Computed values

r²SCAN gives Ag1 Zn16 Zr2 in #160 a V/N of 14.8 Å³ per atom.

r²SCAN predicts that RhGe on top of GaN(0001) has a specific interfacial energy of 1.54 J/m².

SevenNet-0+D3(BJ) (machine-learned potential) gives Ge1 Hf2 S4 Se2 in #8 (under uniaxial strain of -1.5% in the [010] direction) a lowest q = 0 optical phonon frequency ν_opt (minus sign if imaginary) of 52.48 cm-1.

r2SCAN+rVV10 with HSE06 band edges predicts that Vac_Cd in CdC4N2H4Cl2 in #12 (chemical potential limit: equilibrium with host decomposition phases) (remark: further charges may be stable) has an energy of formation for net charge +2 with the electron chemical potential at the VBM of 4.06 eV, an energy of formation for net charge +1 with the electron chemical potential at the VBM of 4.43 eV, an energy of formation for net charge 0 with the electron chemical potential at the VBM of 5.49 eV, an energy of formation for net charge -1 with the electron chemical potential at the VBM of 6.80 eV and an energy of formation for net charge -2 with the electron chemical potential at the VBM of 8.61 eV.